## wurtzite GaN [No. 186], germanium–aluminum complex (Ge_Ga–Al_Ga)
DFT-r2SCAN results
lowest energy found at a separation of 4.5 Å relative to the nearest-neighbor pair (charge state +1): -0.02 eV

## C2H9Cl2N5 [P21/c]
r²SCAN+rVV10 results
me*: 3.00 mₑ